Computed values

## Sc6RuSn2 [P-62m]
DFT (r2SCAN) results
energy above hull (E_hull): 32 meV/atom
cohesive energy per atom: 4.69 eV atom⁻¹
total DOS at the Fermi energy: 0.45 per eV per atom
Sommerfeld parameter γ from the bare DOS at E_F: 9.63 mJ/(mol K²)
calculated density: 4.98 g/cm³
formation enthalpy with spin-orbit coupling: -0.586 eV atom⁻¹

## Nb6AlSn [Pm-3]
PBEsol+DMFT results
electronic specific heat coefficient C_el/T: 35.696 mJ/(mol K²)

## CsCl-type RuSi [Pm-3m]
DFT (r2SCAN) results
average linear thermal expansion coefficient at room temperature: 7.790 10⁻⁶/K
mean Gruneisen parameter ⟨γ⟩ (300 K): 2.246
isobaric heat capacity C_p at room temperature: 44.74 J/(mol K)
S(298.15 K): 46.50 J/(mol K)

## Y3MgN [Pm-3m]
DFT (r2SCAN) results
energy above hull (E_hull): 2 meV/atom
cohesive energy per atom: 4.60 eV atom⁻¹
total DOS at the Fermi energy: 0.78 per eV per atom
Sommerfeld parameter γ from the bare DOS at E_F: 9.25 mJ/(mol K²)
calculated density: 4.36 g/cm³